{"formula": "SrRhO6I", "sg": "P312", "xc": "LDA", "electron effective mass [m0]": 0.93}
{"formula": "HfZr₂Cu₄Si₄", "sg": "Immm", "xc": "r²SCAN", "resistivity–mean free path product along the worst axis [×10⁻¹⁶ Ω m²]": 22.9}
{"formula": "Y₅HfP₆", "sg": "C2/m", "xc": "r²SCAN", "Fermi-level DOS projected onto Y 4d orbitals (per eV per Y atom)": 0.22, "Fermi-level DOS projected onto Hf 5d orbitals (per eV per Hf atom)": 0.33, "Fermi-level DOS projected onto P 3p orbitals (per eV per P atom)": 0.064}
{"formula": "a-Si₀.₄₁Ta₀.₃₆Mg₀.₂₃O₁.₇₅₂N₀.₁₃₂", "xc": "a learned potential", "volumetric mass density [g/cc]": 4.621, "number density [atoms/nm³]": 71.602, "average cation coordination": 4.711}